DFT (r2SCAN) predicts that LaPd7 in P63/mmc has a total spin moment per formula unit of 0.00 μB.
hybrid DFT (HSE06) predicts that Mg2ZnO3 in P-3m1 has a total spin moment per formula unit of 0.00 μB.
DFT (r2SCAN) predicts that MoTe7S8O32 in P1 (remark: the magnetic order is undecided) has a total spin moment per formula unit of 2.00 μB.
PBE0 gives rocksalt EuSe a total spin moment per formula unit of 7.0 μB.
DFT (PBEsol) predicts that Mn2Ni3Ag in P4/mmm (remark: another spin order may be lower) has a total spin moment per formula unit of 8.58 μB.
r²SCAN+rVV10 gives CsMnP2Se7 in C2 a total spin moment per formula unit of 4.00 μB.
DFT (r2SCAN) predicts that monoclinic Rb2NpF7 in C2/c, no. 15 has a total spin moment per formula unit of 2.0 μB.
r²SCAN+rVV10 gives rhombohedral Mg9Bi10 in R3m, no. 160 a total spin moment per formula unit of 0.00 μB.
HSE12 predicts that Hf2FeCu in P4/mmm (remark: another spin order may be lower) has a total spin moment per formula unit of 0.57 μB.
DFT (r2SCAN) gives triclinic AgCo7Ge8Te8 in P1, no. 1 (remark: the magnetic order is undecided) a total spin moment per formula unit of 0.47 μB.
DFT (PBEsol) predicts that rhombohedral SrLa2FeO6 in R-3, no. 148 (remark: another spin order may be lower) has a total spin moment per formula unit of 2.0 μB.
DFT (r2SCAN) gives WNi6Au in P4/mmm a total spin moment per formula unit of 0.00 μB.
DFT (r2SCAN) gives Nb3P in Pm-3n a total spin moment per formula unit of 0.00 μB.
DFT (r2SCAN) gives GeSiO4 in I41md a total spin moment per formula unit of 0.00 μB.
DFT (r2SCAN) gives chalcopyrite MgGeAs2 a total spin moment per formula unit of 0.00 μB.
r²SCAN+U predicts that Li4TiV3O8 in C2/m has a total spin moment per formula unit of 0.00 μB.
DFT (PBE) predicts that LiTi4Sn3 in P-6c2 has a total spin moment per formula unit of 0.00 μB.
PBEsol+SOC gives tetragonal KMnS2 in I-4m2, no. 119 (remark: not the ground state) a total spin moment per formula unit of 4.00 μB.
r²SCAN+rVV10 gives Li2SrCaH6 in R32 a total spin moment per formula unit of 0.00 μB.
r²SCAN+U gives orthorhombic Ca3FeSi2O8 in Pmc21, no. 26 a total spin moment per formula unit of 0.00 μB.
r²SCAN+rVV10 predicts that monoclinic GaHfF7 in P21, no. 4 has a total spin moment per formula unit of 0.00 μB.
DFT (r2SCAN) gives monoclinic Cs2Ni2O3F2 in C2/m, no. 12 a total spin moment per formula unit of 0.00 μB.
DFT (PBE) gives Re2Fe3C in P41212 a total spin moment per formula unit of 0.00 μB.
hybrid DFT (HSE06) gives tetragonal Ba2TiRuO6 in P4/mmm, no. 123 (remark: doubtful) a total spin moment per formula unit of 0.12 μB.
hybrid DFT (HSE06) gives trigonal Tl10Sr12O17 in P-3m1, no. 164 a total spin moment per formula unit of 0.00 μB.
DFT (r2SCAN) predicts that Ca2LaAlN in P4/mmm has a total spin moment per formula unit of 0.63 μB.
DFT (r2SCAN) gives YOsAl2 in Cmcm a total spin moment per formula unit of 0.00 μB.
DFT (PBE) predicts that corundum-type V2O3 (remark: other calculations of this phase find no net moment) has a total spin moment per formula unit of 2.25 μB.
rev-vdW-DF2 gives rhombohedral RuAuF6 in R-3m, no. 166 (remark: another spin order may be lower) a total spin moment per formula unit of 3.00 μB.
vdW-DF3-opt2 gives orthorhombic K2AgAs in Cmcm, no. 63 a total spin moment per formula unit of 0.00 μB.
DFT (r2SCAN) gives monoclinic Mo3TcC2 in P21, no. 4 a total spin moment per formula unit of 0.00 μB.
PBE0 predicts that monoclinic BiBO3 in P21/c, no. 14 has a total spin moment per formula unit of 0.00 μB.